Calculated properties

DFT-r2SCAN predicts that Ca2GaAl7 (P4mm) has an average Ca Bader charge of 1.38 e and an average Ga Bader charge of -2.21 e.

DFT-r2SCAN gives orthorhombic Y2GaSe (Cmcm, no. 63) an average Y Bader charge of 1.61 e, an average Ga Bader charge of -1.61 e and an average Se Bader charge of -1.61 e.

DFT-r2SCAN predicts that triclinic La6RhGe2S14 (P1, no. 1) has an average La Bader charge of 1.94 e, an average Rh Bader charge of 0.46 e, an average Ge Bader charge of 1.44 e and an average S Bader charge of -1.07 e.

DFT-r2SCAN gives TiCo10B3 (Fm-3m) an average Ti Bader charge of 1.46 e, an average Co Bader charge of 0.00 e and an average B Bader charge of -0.49 e.

r2SCAN+rVV10 predicts that triclinic C30H28CuN8O6S2 (P-1, no. 2) has an average Cu Bader charge of 1.24 e, an average C Bader charge of 0.24 e, an average O Bader charge of -0.75 e, an average N Bader charge of -0.92 e, an average H Bader charge of 0.10 e and an average S Bader charge of 0.20 e.

DFT-r2SCAN gives tetragonal MoNi6Au (P4/mmm, no. 123) an average Mo Bader charge of 0.82 e, an average Ni Bader charge of -0.04 e and an average Au Bader charge of -0.56 e.

DFT-r2SCAN predicts that rhombohedral Na4Sc3AlS8 (R-3m, no. 166) has an average Na Bader charge of 0.86 e, an average Sc Bader charge of 1.89 e, an average Al Bader charge of 2.35 e and an average S Bader charge of -1.43 e.

DFT-r2SCAN predicts that YW3B4 (Pmm2) has an average Y Bader charge of 1.54 e, an average W Bader charge of 0.62 e and an average B Bader charge of -0.85 e.

DFT-r2SCAN predicts that orthorhombic ZrPdP (Pnma, no. 62) has an average Zr Bader charge of 1.60 e, an average Pd Bader charge of -0.49 e and an average P Bader charge of -1.11 e.

r2SCAN+rVV10 gives trigonal Cs3RbNa2As2 (P3m1, no. 156) an average Cs Bader charge of 0.60 e, an average Rb Bader charge of 0.68 e, an average Na Bader charge of 0.75 e and an average As Bader charge of -1.99 e.

DFT-r2SCAN predicts that LaAgAs2 (Fmm2) has an average La Bader charge of 1.63 e, an average Ag Bader charge of 0.01 e and an average As Bader charge of -0.82 e.

DFT-r2SCAN predicts that hexagonal CaPd6Si4 (P-6m2, no. 187) has an average Ca Bader charge of 1.40 e, an average Pd Bader charge of -0.56 e and an average Si Bader charge of 0.50 e.

DFT-r2SCAN gives trigonal Ba3PbTa2O9 (P-3m1, no. 164) an average Ba Bader charge of 1.61 e, an average Pb Bader charge of 1.40 e, an average Ta Bader charge of 2.94 e and an average O Bader charge of -1.35 e.

r2SCAN+rVV10 predicts that orthorhombic Mg3MnSe4 (Pmn21, no. 31) has an average Mg Bader charge of 1.65 e, an average Mn Bader charge of 1.15 e and an average Se Bader charge of -1.53 e.

r2SCAN+rVV10 predicts that InVSe2 (Cm) has an average In Bader charge of 0.57 e, an average V Bader charge of 1.35 e and an average Se Bader charge of -0.96 e.

DFT-r2SCAN predicts that monoclinic AgNb2O6 (P21/c, no. 14) has an average Ag Bader charge of 1.09 e, an average Nb Bader charge of 2.88 e and an average O Bader charge of -1.14 e.